PbSi5C6 in P3m1 by SevenNet-l3i5+D3(BJ) (machine-learned potential) => volume of the unit cell 136.9 Å³, number of atoms in the cell 12
Hf2Si (hafnium silicide) in I4/mcm by r2SCAN => unit cell volume (12 atoms) 222.4 Å³
Cs2HfF6 (cesium hafnium fluoride) in P-3m1 by MACE-MPA-0 (machine-learned potential) => cell volume V (Z = 1) 190.0 Å³, volume per atom 21.11 Å³
NdMgGa intermetallic in P-62m by r2SCAN => conventional cell volume (9 atoms) 218.0 Å³